compound & space group & system & method & remark & result \\
\hline
quartz (SiO$_{2}$) & P3$_{2}$21 & complex of an aluminum-for-silicon substitution and a boron-for-silicon substitution & HSE06 & the host may rearrange around Al_Si–B_Si(0) & binding energy for $\mathrm{Al_{Si}}^{×}$ + $\mathrm{B_{Si}}^{×}$ → ($\mathrm{Al_{Si}}$–$\mathrm{B_{Si}}$)$^{×}$ (isolated defects minus complex) 1.30 eV \\
cubic CaF$_{2}$ & Fm$\bar{3}$m & complex of a lanthanum-for-calcium substitution and an yttrium-for-calcium substitution & r2SCAN & the host may rearrange around La_Ca–Y_Ca(0); the host may rearrange around La_Ca(-1) & binding energy for $\mathrm{La_{Ca}}$′ + $\mathrm{Y_{Ca}}^{•}$ → ($\mathrm{La_{Ca}}$–$\mathrm{Y_{Ca}}$)$^{×}$ (isolated defects minus complex) 1.00 eV \\
β-Ga$_{2}$O$_{3}$ & C2/m & complex of a carbon-for-oxygen substitution and a lithium interstitial & HSE06 & C_O–Li_i(+5) may not be converged; the host may rearrange around C_O–Li_i(+5) & binding energy for $\mathrm{C_{O}}^{••••}$ + $\mathrm{Li_{i}}^{•}$ → ($\mathrm{C_{O}}$–$\mathrm{Li_{i}}$)$^{•••••}$ (isolated defects minus complex) -1.59 eV \\
alpha-Al$_{2}$O$_{3}$ & R$\bar{3}$c & complex of a fluorine-for-oxygen substitution and a titanium-for-aluminum substitution & HSE06 & - & binding energy for $\mathrm{F_{O}}^{•}$ + $\mathrm{Ti_{Al}}^{•}$ → ($\mathrm{F_{O}}$–$\mathrm{Ti_{Al}}$)$^{••}$ (isolated defects minus complex) -0.52 eV; binding energy for $\mathrm{F_{O}}^{•}$ + $\mathrm{Ti_{Al}}^{×}$ → ($\mathrm{F_{O}}$–$\mathrm{Ti_{Al}}$)$^{•}$ (isolated defects minus complex) 0.08 eV; binding energy for $\mathrm{F_{O}}^{•}$ + $\mathrm{Ti_{Al}}$′ → ($\mathrm{F_{O}}$–$\mathrm{Ti_{Al}}$)$^{×}$ (isolated defects minus complex) 0.84 eV; binding energy for $\mathrm{F_{O}}$′ + $\mathrm{Ti_{Al}}$′ → ($\mathrm{F_{O}}$–$\mathrm{Ti_{Al}}$)′′ (isolated defects minus complex) 0.83 eV \\